Calculations on Mg3Hg2Te5 [R3m] with HSE yield a unit cell volume (hexagonal axes, 30 atoms) of 1032 Å³.
Calculations on Ni1 Pt1 Si2 [P2_1/m] with OFR2 yield a unit cell volume of 107.7 Å³ and a number of formula units Z of 2.
Calculations on B2 Ba1 O6 Zr1 [R-3c] with r²SCAN yield a unit cell volume (hexagonal axes, 60 atoms) of 789.0 Å³ and a volume per atom of 13.15 Å³.
With GGA-PBE, we obtain for orthorhombic perovskite YScO3 a unit cell volume of 249.6 Å³ and a number of formula units Z of 4.
Calculations on Hf1 N1 Zr2 [P6_3/mmc] with MS-PBEl yield a unit cell volume (Z = 2) of 142.4 Å³ and a volume per atom of 17.80 Å³.
With r²SCAN, we obtain for B1 Eu1 Ir2 [Fd-3m] a unit cell volume (64 atoms) of 1073 Å³.
Calculations on Hf25Pd3Ge12 [P-31m] with r²SCAN yield a unit cell volume of 1525 Å³, a number of atoms in the cell of 80 and a volume per atom of 19.06 Å³.
Calculations on Ru2 S2 Se1 Sn1 [Pc] with GGA-PBEsol yield a unit cell volume (Z = 2) of 208.9 Å³.
With r²SCAN, we obtain for Al1 B1 P1 Sb1 [P3m1] a unit cell volume (4 atoms) of 77.91 Å³ and a volume per atom of 19.48 Å³.
Calculations on Al5 Ta1 Ti4 [P4/mmm] with SevenNet-l3i5 (machine-learned potential) yield a unit cell volume of 164.1 Å³ and a number of formula units Z of 1.
Calculations on Ga2 Tb1 [P6/mmm] with MACE-MPA-0 (machine-learned potential) yield a unit cell volume of 63.76 Å³ and a number of formula units Z of 1.
Calculations on Ge1 Si3 Ta2 Zr2 [Pm] with GGA-PBE yield a unit cell volume of 138.8 Å³ and a number of atoms in the cell of 8.
With Hartree-Fock, we obtain for chalcopyrite CuAlSe2 a unit cell volume (16 atoms) of 395.3 Å³ and a volume per atom of 24.71 Å³.
With HSE, we obtain for ordered In0.8Ga0.2P [I-4] a unit cell volume of 489.9 Å³ and a number of atoms in the cell of 20.
Calculations on Ba9 Cu2 Ni1 Si15 [P-62m] with r²SCAN yield a unit cell volume of 675.0 Å³, a number of atoms in the cell of 27 and a volume per atom of 25.00 Å³.
Calculations on rock-salt SnSb with r2SCAN+rVV10 yield a unit cell volume of 227.4 Å³, a number of atoms in the cell of 8 and a volume per atom of 28.43 Å³.
Calculations on Al2 K3 Sb1 Te3 [C2] with HSE06+D3 yield a unit cell volume (36 atoms) of 1198 Å³.
Calculations on Al1 Au2 Ca1 Ga1 [P4/nmm] with r²SCAN yield a unit cell volume (Z = 2) of 201.7 Å³.
With HSE, we obtain for Ce3 N4 [I-43d] a unit cell volume of 397.6 Å³, a number of formula units Z of 4 and a volume per atom of 14.20 Å³.
Calculations on Ge5Si3 [Pm] with r²SCAN yield a unit cell volume of 173.2 Å³ and a number of formula units Z of 1.
With r²SCAN, we obtain for Ru4 Ta3 Zr1 [Pmmm] a unit cell volume of 129.1 Å³, a number of atoms in the cell of 8 and a volume per atom of 16.14 Å³.
With PET-MAD-S 1.6 (machine-learned potential), we obtain for C3 Nb2 Ta1 [R32] a unit cell volume (hexagonal axes, 18 atoms) of 209.6 Å³.
With BEEF-vdW, we obtain for Sb1 Ti3 [Pm-3m] a unit cell volume (Z = 1) of 71.43 Å³.
Calculations on Ca3Hg2As2P2 [Cm] with HSE yield a unit cell volume (18 atoms) of 418.7 Å³.
Calculations on C5H4CdN10 [P-1] with r2SCAN+rVV10 yield a unit cell volume of 444.4 Å³ and a number of atoms in the cell of 40.
Calculations on Br6 In2 Zr1 [R-3] with r2SCAN+rVV10 yield a unit cell volume (hexagonal axes) of 861.7 Å³ and a number of atoms in the cell of 27.
With r2SCAN+rVV10, we obtain for As1 Br6 K1 [R-3] a unit cell volume (hexagonal axes, 24 atoms) of 716.2 Å³ and a volume per atom of 29.84 Å³.
With GGA-PBEsol, we obtain for tetragonal SiS2 a unit cell volume (12 atoms) of 260.4 Å³.
With GGA-PBE, we obtain for LuOCl [P4/nmm] a unit cell volume (6 atoms) of 114.8 Å³.
Calculations on Al1 Br2 I1 [Cm] with rev-vdW-DF2 yield a unit cell volume (Z = 4) of 485.4 Å³.
Calculations on orthorhombic VIr with AM05 yield a unit cell volume (8 atoms) of 106.6 Å³.
With LDA, we obtain for Ba1 Mo1 O4 Sr1 [I4mm] a unit cell volume of 199.0 Å³, a number of formula units Z of 2 and a volume per atom of 14.22 Å³.